Calculated properties

Q: What does LDA give for RbPBr6 in C2/m?
A: The volume of the unit cell is 482.8 Å³, the number of formula units Z is 2 and the volume per atom is 30.17 Å³.

Q: What does PBE give for tetragonal WSi2 in I4/mmm?
A: The volume of the unit cell is 82.27 Å³, the number of formula units Z is 2 and the volume per atom is 13.71 Å³.

Q: What does r2SCAN+rVV10 give for Ce4N2Te3 in Pnma?
A: The volume of the unit cell is 982.4 Å³ and the number of atoms in the cell is 36.

Q: What does WC give for ZnCd2MgSe4 in R3m?
A: The volume of the unit cell (hexagonal axes) is 638.2 Å³ and the number of formula units Z is 3.